Computed values

r2SCAN+rVV10 predicts that orthorhombic MoSnTe4 (molybdenum tin telluride) (Cmc2_1, orthorhombic) (remark: another spin order may be lower) has a magnetic moment of 1.12 μB per formula unit.
r²SCAN predicts that orthorhombic Cu2 Ge1 Te4 Tl2 (Fmm2, orthorhombic) has a magnetic moment of 0.00 μB per formula unit.
r2SCAN+rVV10 gives SnSeS (P21/c) a magnetic moment of 0.00 μB per formula unit.
PBE+U predicts that KEuHfCrO6 (F-43m) (remark: another spin order may be lower) has a magnetic moment of 8.0 μB per formula unit.
GGA-PBE gives monoclinic FeGaF5 (iron gallium fluoride) (C2/m, monoclinic) (remark: other calculations of this phase find no net moment) a magnetic moment of 4.00 μB per formula unit.
r²SCAN predicts that monoclinic C4 N3 Ti8 (C2/m, monoclinic) has a magnetic moment of 0.00 μB per formula unit.
r2SCAN+rVV10 gives perovskite europium manganite a magnetic moment of 2.85 μB per formula unit.
r2SCAN+U predicts that triclinic CuCoV4O12 (copper cobalt vanadium oxide) (P1, triclinic) has a magnetic moment of 0.00 μB per formula unit.
r2SCAN+D4 gives cubic Laves phase GdIr2 a magnetic moment of 7.1 μB per formula unit.
PBE+U predicts that monoclinic LiFeCrF6 (lithium iron chromium fluoride) (C2/c, monoclinic) (remark: another spin order may be lower) has a magnetic moment of 1.00 μB per formula unit.
r2SCANh predicts that monoclinic Ag2MnS2 (silver manganese sulfide) (Cc, monoclinic) has a magnetic moment of 0.00 μB per formula unit.
r2SCAN+rVV10 gives tetragonal NaAlTe2 (sodium aluminum telluride) (I-42d, tetragonal) a magnetic moment of 0.00 μB per formula unit.
r²SCAN predicts that tetragonal intermetallic BaCd2Sn2 (I4/mmm, tetragonal) has a magnetic moment of 0.00 μB per formula unit.
r²SCAN gives monoclinic intermetallic Zr3CoGa (C2/m, monoclinic) a magnetic moment of 0.00 μB per formula unit.
r²SCAN gives Sc2Pt5In4 (P4/mmm) a magnetic moment of 0.00 μB per formula unit.
r²SCAN predicts that monoclinic Ca3Fe2Ge4 (calcium iron germanide) (C2/m, monoclinic) has a magnetic moment of 0.00 μB per formula unit.
r2SCAN+rVV10 gives tetragonal Cs3AuO2 (cesium gold oxide) (P4_2/mnm, tetragonal) a magnetic moment of 0.00 μB per formula unit.
r2SCAN+rVV10 predicts that KMnPuS3 (Cmcm) has a magnetic moment of 0.00 μB per formula unit.
r²SCAN predicts that MnCoGe2 (P21/m) has a magnetic moment of 0.00 μB per formula unit.
WC gives CrMo2WPt4Pd4 (Pmm2) (remark: another spin order may be lower) a magnetic moment of 2.12 μB per formula unit.
r²SCAN gives trigonal La1 O2 Si3 (P-3m1, trigonal) a magnetic moment of 0.00 μB per formula unit.
OFR2 gives trigonal CoIr3Ge2 (cobalt iridium germanide) (P3m1, trigonal) (remark: another spin order may be lower) a magnetic moment of 1.14 μB per formula unit.
r2SCAN+rVV10 gives Cs2KZn3As3 (P63/mcm) a magnetic moment of 0.00 μB per formula unit.
r²SCAN predicts that cubic Ba2NiWO6 (barium nickel tungstate) (Fm-3m, cubic) (remark: other calculations of this phase find no net moment) has a magnetic moment of 2.0 μB per formula unit.